Computed values

Within PBE, MgHgZn2Te4 (space group P-4m2) is found to have a unit cell volume of 259.7 Å³ and a number of atoms in the cell of 8.
Within SevenNet-l3i5 (machine-learned potential), CaPbSeO6 (space group P312) is found to have a unit cell volume (Z = 1) of 125.0 Å³.
Within r2SCAN, PdSe (space group #84) is found to have a unit cell volume of 320.8 Å³ and a number of formula units Z of 8.
ScTaC2 (space group P63/mmc) was studied in PBE, where its unit cell volume (8 atoms) equals 94.19 Å³.